compound	symmetry	system	functional	CBM exchange splitting ΔE_ex (G₀W₀/r²SCAN) [eV]	spin splitting ΔE_VBM (G₀W₀/r²SCAN) [eV]
CuCrF6	R-3	start: r²SCAN	G0W0@r2SCAN	2.83	1.86